First-principles data

tetragonal La₂Pt₃CuGe₄ (P4̄m2); DFT-r2SCAN; unscreened plasma frequency 4.69 eV; vF,rms 6.12 ×10⁵ m/s; ρλ 14.1 ×10⁻¹⁶ Ω m²; minimum unscreened plasma frequency 3.28 eV; largest principal value of ωp 5.25 eV; ρλ product along the best axis 11.4 ×10⁻¹⁶ Ω m²